- Rb2SiS3 (C2/m): r2SCAN+rVV10 and r2SCAN Frohlich constant for electrons 4.06, electron polaron binding energy Ep 96 meV, electron-polaron mass m_pol 2.9 mₑ, hole polaron coupling constant (Froehlich alpha) 5.62, average energy of the polar longitudinal-optic modes 23 meV
- natrotantite (Ta4Na2O11): r²SCAN Frohlich constant for electrons 4.14, electron polaron binding energy Ep 337 meV, hole polaron coupling constant (Froehlich alpha) 5.33, polaronic binding energy of a hole 447 meV, average energy of the polar longitudinal-optic modes 76 meV